DFT results

[DFT-PBE] Fe2NiP6 in Pnnm: unit cell volume = 236.2 Å³, number of atoms in the cell = 18
[PET-MAD-S 1.6 (machine-learned potential)] Zr2Ti4GeAs2 in Amm2: unit cell volume = 318.0 Å³, number of formula units Z = 2
[DFT-PBEsol] Ti3Fe in Pm-3n: unit cell volume = 114.4 Å³, number of atoms in the cell = 8
[DFT-PBEsol] VMoNi14 in Imm2: unit cell volume = 343.5 Å³, number of atoms in the cell = 32
[SevenNet-0 (machine-learned potential)] Ga3P2Sb in P3m1: unit cell volume (6 atoms) = 139.8 Å³
[SevenNet-l3i5 (machine-learned potential)] Ni2Cu3Al3 in P-62m: unit cell volume (8 atoms) = 100.6 Å³
[r2SCAN+U] NaFeO3 in Pm-3m: unit cell volume = 51.80 Å³, number of formula units Z = 1, volume per atom = 10.36 Å³
[DFT-PBE] YInAlN3 in I4mm: unit cell volume = 149.2 Å³, number of formula units Z = 2
[DFT-PBE] Cu2MgS2 in P-3m1: unit cell volume = 78.95 Å³, number of atoms in the cell = 5
[DFT (r2SCAN)] LaCu4Al in Cmmm: unit cell volume (12 atoms) = 194.4 Å³, volume per atom = 16.20 Å³
[WC] Sc4BAs2 in I4/mmm: unit cell volume (14 atoms) = 267.1 Å³
[DFT-PBEsol] WCu7 in Fm-3m: unit cell volume (Z = 4) = 384.9 Å³
[SevenNet-l3i5 (machine-learned potential)] cubic perovskite barium ruthenium trioxide: unit cell volume = 67.12 Å³, number of formula units Z = 1
[hybrid DFT (HSE06)] Hf3NbCN3 in Amm2: unit cell volume (Z = 2) = 184.6 Å³
[revTPSS] MgHf2C in P63/mmc: unit cell volume (8 atoms) = 143.6 Å³, volume per atom = 17.95 Å³
[PBE0] CaCdW2O8 in C2/m: unit cell volume (Z = 2) = 397.2 Å³
[r2SCAN+rVV10] Ni4Cd3Al in I4/mmm: unit cell volume = 220.7 Å³, number of formula units Z = 2
[r2SCAN+U] CsBe2UF8 in R32: unit cell volume (hexagonal axes) = 602.3 Å³, number of atoms in the cell = 36
[DFT (r2SCAN)] Ti3Ni in I-42m: unit cell volume (32 atoms) = 491.5 Å³
[DFT (r2SCAN)] γ-Si3N4 in Fd-3m: unit cell volume (56 atoms) = 462.1 Å³
[rVV10] SnTi2Te6 in C2/m: unit cell volume = 553.7 Å³, number of formula units Z = 2
[DFT (r2SCAN)] GeSnSiC3 in P1: unit cell volume = 155.7 Å³, number of formula units Z = 2
[DFT-PBE] Zr6Co2Cu in I4/mcm: unit cell volume (36 atoms) = 668.2 Å³, volume per atom = 18.56 Å³
[rigid-ion Morse (force field)] SrCaTi2O6 in I-42m: unit cell volume = 234.0 Å³, number of formula units Z = 2
[DFT (r2SCAN)] TiTaNb2C2N2 in R-3m: unit cell volume (hexagonal axes, 24 atoms) = 260.9 Å³, volume per atom = 10.87 Å³
[PET-OMat-S (machine-learned potential)] C16 Al2Cu: unit cell volume = 178.5 Å³, number of formula units Z = 4
[DFT (r2SCAN)] Ti6In2N in P4/mmm: unit cell volume = 144.8 Å³, number of formula units Z = 1
[DFT (r2SCAN)] Cd2Ta2O6Se in Fd-3m: unit cell volume = 1252 Å³, number of atoms in the cell = 88
[optB88-vdW] NaAgSe in P4/nmm: unit cell volume = 133.6 Å³, number of formula units Z = 2
[DFT (LDA)] Cd4Hg2SeSTe4 in C222: unit cell volume (24 atoms) = 737.3 Å³
[DFT (r2SCAN)] MnAu2Al in Pmmm: unit cell volume (Z = 1) = 64.73 Å³
[DFT (r2SCAN)] HfSb in P2_13: unit cell volume (Z = 4) = 176.6 Å³